trigonal Ge3Si (P3m1, No. 156)
functional: PW91
unit cell volume (8 atoms): 183.2 Å³

Hf2ZrS4Se2 (Cm)
functional: r²SCAN+D3(BJ)
unit cell volume (18 atoms): 422.8 Å³

two-layer pseudowollastonite (CaSiO3)
functional: r2SCAN
unit cell volume: 790.8 Å³
number of atoms in the cell: 60

monoclinic PbSnSeTe (P2/m, No. 10)
functional: PBEsol
unit cell volume: 239.8 Å³
number of formula units Z: 2
volume per atom: 29.97 Å³